Calculated properties

crystal, symmetry, method, energy above the convex hull [meV per atom], cohesive energy [eV/atom], density of states at the Fermi level [per eV per atom], unrenormalized Sommerfeld coefficient γ0 [mJ/(mol K²)], crystal density [g/cm3]
intermetallic Ag3Zn2, I4/mmm, r2SCAN, 14, 2.34, 0.26, 3.05, 9.50